Simulation summary

Cu2SnSe2S [Cmc21]
functional: r²SCAN, harmonic, at constant volume
r²SCAN-calculated harmonic lattice heat capacity Cv at 298 K: 141.6 J/(mol K)

monoclinic titanium tantalum gallium antimonide (Ti2Ta2Ga5Sb3) [P2], element: Sb
functional: r²SCAN+rVV10, harmonic, at constant volume
r²SCAN-calculated harmonic lattice heat capacity Cv at 298 K: 283 J/(mol K)

Ba2HfTiO6 [Fm-3m]
functional: r²SCAN, harmonic, at constant volume
r²SCAN-calculated harmonic lattice heat capacity Cv at 298 K: 205 J/(mol K)

rhombohedral lithium silver fluoride (Li3Ag2F4) [R-3m]
functional: r²SCAN, harmonic, at constant volume
r²SCAN-calculated harmonic lattice heat capacity Cv at 298 K: 194.4 J/(mol K)

TiNi8Ga3 [P2/m]
functional: r²SCAN, harmonic, at constant volume
r²SCAN-calculated harmonic lattice heat capacity Cv at 298 K: 277 J/(mol K)

monoclinic Zn2Sn2SbAs3 [C2]
functional: r²SCAN+rVV10, harmonic, at constant volume
r²SCAN-calculated harmonic lattice heat capacity Cv at 298 K: 189.6 J/(mol K)

trigonal Ba2GaSn3 intermetallic [P3m1], element: Ga
functional: r²SCAN, harmonic, at constant volume
r²SCAN-calculated harmonic lattice heat capacity Cv at 298 K: 146.4 J/(mol K)

rhombohedral ordered Mg0.8Zn0.2S [R3m]
functional: r²SCAN, harmonic, at constant volume
r²SCAN-calculated harmonic lattice heat capacity Cv at 298 K: 43.8 J/(mol K)

cubic scandium zirconium nitride (Sc3ZrN4) [Pm-3m], element: Zr
functional: r²SCAN, harmonic, at constant volume
r²SCAN-calculated harmonic lattice heat capacity Cv at 298 K: 150.4 J/(mol K)

monoclinic thallium chromium telluride (Tl2Cr3Te6) [C2/m]
functional: r²SCAN, harmonic, at constant volume
r²SCAN-calculated harmonic lattice heat capacity Cv at 298 K: 266 J/(mol K)

rhombohedral scandium nitride (Sc3N2) [R-3m]
functional: r²SCAN, harmonic, at constant volume
r²SCAN-calculated harmonic lattice heat capacity Cv at 298 K: 99.0 J/(mol K)

monoclinic palladium germanide (Pd5Ge2) [C2/c]
functional: r²SCAN, harmonic, at constant volume
r²SCAN-calculated harmonic lattice heat capacity Cv at 298 K: 167.3 J/(mol K)

orthorhombic magnesium tin sulfide (MgSnS2) [Pnma]
functional: r²SCAN+rVV10, harmonic, at constant volume
r²SCAN-calculated harmonic lattice heat capacity Cv at 298 K: 90.8 J/(mol K)

NbGe [Pnma]
functional: r²SCAN, harmonic, at constant volume
r²SCAN-calculated harmonic lattice heat capacity Cv at 298 K: 47.2 J/(mol K)

monoclinic Hg2Ge2AsP3 [C2]
functional: r²SCAN, harmonic, at constant volume
r²SCAN-calculated harmonic lattice heat capacity Cv at 298 K: 181.6 J/(mol K)

AgCu2AsS4 [I-42m]
functional: r²SCAN, harmonic, at constant volume
r²SCAN-calculated harmonic lattice heat capacity Cv at 298 K: 183.2 J/(mol K)

tetragonal BaO2 [I4/mmm]
functional: r²SCAN, harmonic, at constant volume
r²SCAN-calculated harmonic lattice heat capacity Cv at 298 K: 64.5 J/(mol K)
experimental value: heat capacity 66.9 J/(mol K) (298 K)

orthorhombic tungsten boride (WB) [Pnma]
functional: r²SCAN, harmonic, at constant volume
r²SCAN-calculated harmonic lattice heat capacity Cv at 298 K: 37.4 J/(mol K)
experimental value: WB (I41/amd): heat capacity 33.52 J/(mol K) (298.16 K)

RuTeSe [P213], element: Te
functional: r²SCAN+rVV10, harmonic, at constant volume
r²SCAN-calculated harmonic lattice heat capacity Cv at 298 K: 69.6 J/(mol K)

Ba2Hf2Ge3O12 [P212121]
functional: r²SCAN, harmonic, at constant volume
r²SCAN-calculated harmonic lattice heat capacity Cv at 298 K: 363 J/(mol K)

cubic magnesium platinum boride (Mg2Pt6B) [Fm-3m]
functional: r²SCAN, harmonic, at constant volume
r²SCAN-calculated harmonic lattice heat capacity Cv at 298 K: 203.4 J/(mol K)

hexagonal MgAuGa intermetallic [P-62m]
functional: r²SCAN, harmonic, at constant volume
r²SCAN-calculated harmonic lattice heat capacity Cv at 298 K: 71.7 J/(mol K)

cubic bismuth platinum telluride (BiPtTe) [P213]
functional: r²SCAN+rVV10, harmonic, at constant volume
r²SCAN-calculated harmonic lattice heat capacity Cv at 298 K: 73.2 J/(mol K)

cubic Sr6Mg23Cd intermetallic [Fm-3m]
functional: r²SCAN, harmonic, at constant volume
r²SCAN-calculated harmonic lattice heat capacity Cv at 298 K: 714 J/(mol K)